Computed values

We ran r2SCAN+rVV10 on Ba2MgRh in R3m and found that its wavelength (dip in reflectance) is 610 nm and its reflectance (dip in reflectance) is 46 %.
When C13H24N2O in P2/c is calculated with r2SCAN+rVV10, the electron mass (at 2° from c) is 1.7 m_e, the electron mass (along b) is 5.1 m_e and the electron mass (at 2° from the normal to the bc plane) is 10 m_e.